[r2SCAN+U] perovskite DyVO3(121) surface: Ead of CO on a metal(loid) cation = -0.86 eV
[r2SCAN+U] monoclinic CuScTiO4(110) surface (C2/m, No. 12), on: cation: Ead of CO on a metal(loid) cation = -0.50 eV, Ead of H2O on a metal(loid) cation = -0.91 eV, relative energy of adsorption ΔEad(CO) − ΔEad(H2O) at a surface metal or metalloid ion = 0.42 eV